Calculated properties

compound & symmetry & functional & result \\
\hline
CeRh$_6$Si$_4$ & P$\bar{6}$m2, no. 187 & GGA-PBEsol & conventional cell volume (Z = 1) 157.6 Å³; volume per atom 14.33 Å³ \\
Ga$_3$PAsBi & Imm2, no. 44 & PET-OMAD-S (machine-learned potential) & cell volume V (Z = 2) 293.0 Å³ \\
TiSn$_3$SSe$_7$ & P3m1, no. 156 & PET-MAD-S 1.6+D3(BJ) (machine-learned potential) & volume of the unit cell (12 atoms) 296.5 Å³ \\
ferric sulfate & R$\bar{3}$, no. 148 & r2SCAN+U & unit cell volume (hexagonal axes, 102 atoms) 1320 Å³; volume per atom 12.94 Å³ \\
carbon disulfide & P6$_3$/mmc, no. 194 & rVV10 & volume of the conventional unit cell (6 atoms) 86.47 Å³ \\
GaAl$_2$N$_3$ & Cm, no. 8 & PET-OMAD-S (machine-learned potential) & volume of the unit cell 258.5 Å³; number of atoms in the cell 24 \\
PbCuAsF & P4/nmm, no. 129 & r2SCAN meta-GGA & volume of the conventional unit cell 144.3 Å³; number of formula units Z 2 \\
Hf$_3$TiPd$_2$ & P4mm, no. 99 & MACE-MPA-0 (machine-learned potential) & volume of the unit cell 112.1 Å³; number of formula units Z 1; volume per atom 18.69 Å³ \\
Ti$_3$C$_2$ & P$\bar{3}$m1, no. 164 & HSEsol+SOC & unit cell volume (Z = 1) 58.27 Å³ \\
Hf$_3$S$_4$Se$_2$ & P31m, no. 157 & r2SCAN+D3(BJ) & volume of the unit cell 210.3 Å³; number of formula units Z 1 \\
Sn$_2$Ge$_2$S$_3$Se & Cm, no. 8 & GGA-PBEsol & unit-cell volume (16 atoms) 357.4 Å³ \\
ω-hafnium & - & r2SCAN meta-GGA & volume of the conventional unit cell 66.18 Å³; number of atoms in the cell 3 \\